Calculated properties

When ThTe$_2$ (space group P42$_1$2) is calculated with HSE06, the calculated least direct gap is 1.43 eV.
When Au$_2$Pd$_3$V (space group C2/m) is calculated with r²SCAN, the mean Bader basin volume (V) is 10.6 Å³, the mean Bader basin volume (Pd) is 16.0 Å³ and the mean Bader basin volume (Au) is 17.7 Å³.
When Ca3GeN3 (space group R-3) is calculated with r²SCAN, the net moment is 0.00 μB per atom.
We ran HSE06 on RhCoFe$_2$P$_2$ (space group Pmc2$_1$) and found that its calculated band gap is 0.00 eV.